Computed values

1. triclinic La4Ru2In (space group P1): r²SCAN worst-axis resistivity scaling figure of merit ρ0 × λ 61.0 ×10⁻¹⁶ Ω m²